{"formula": "HfTa3Mn4", "sg": "P4/mmm, tetragonal", "xc": "r2SCAN", "interband ε2 at 3 eV": 29, "interband ε2 at 5 eV": 14}
{"formula": "NaLiZrSe3", "sg": "C2/m, monoclinic", "case": "(001) plane strained biaxially by +1.6%, remaining dimensions unchanged", "xc": "r2SCAN", "remark": "without LO-TO splitting", "highest phonon wavenumber at q = 0 (without LO–TO splitting) [cm-1]": 272}